Compound & Space group & Method & Result \\
\hline
BaPdPtAl$_2$ & P4/nmm & r2SCAN & interband imaginary permittivity ε″ at 3 eV 5.0; interband imaginary permittivity ε″ at 5 eV 5.2 \\
La$_3$AsS$_5$Br$_2$ & Cc & r²SCAN+rVV10 & E$_{hull}$ 0.0 meV atom⁻¹; cohesive energy 5.09 eV per atom; density 4.78 g/cm^3 \\
FeIr5 & Amm2 & r2SCAN & calculated bandgap 0.00 eV \\
orthorhombic CrB & - & revPBE & spin moment of chromium 0.00 μB \\